First-principles data

tetragonal GaAuTi₂ (P4/mmm) by r²SCAN -> energy above hull 20 meV/atom, cohesive energy 4.39 eV/atom, states at Fermi level 0.56 per eV per atom, unenhanced Sommerfeld coefficient 5.28 mJ/(mol K²), density 9.25 g/cm³, formation energy with spin-orbit coupling -0.503 eV/atom
YZn11Al (C2/m) by r²SCAN -> energy above hull 9 meV/atom, cohesive energy 2.04 eV/atom, states at Fermi level 0.21 per eV per atom, unenhanced Sommerfeld coefficient 6.6 mJ/(mol K²), density 6.98 g/cm³
monoclinic AuNiBa₄ (C2/c) by r²SCAN -> energy above hull 88 meV/atom, cohesive energy 2.91 eV/atom, states at Fermi level 0.85 per eV per atom, unenhanced Sommerfeld coefficient 12.00 mJ/(mol K²), density 5.49 g/cm³, formation energy with spin-orbit coupling -0.209 eV/atom
rhombohedral In₄Ag₂RhBa (R3̄m) by r²SCAN -> energy above hull 96 meV/atom, cohesive energy 3.18 eV/atom, states at Fermi level 0.35 per eV per atom, unenhanced Sommerfeld coefficient 6.56 mJ/(mol K²), density 7.80 g/cm³